First-principles data

When ScLiO2 (space group I4_1/amd, #141) (wavelength: 589) is calculated with HSE06 with independent particles, at 589 nm, the refractive index n at 589 nm from the HSE06 band structure (below the direct band gap) is 1.90 and the Δn at 589 nm (HSE06 bands, for hν < direct Eg) is 0.011.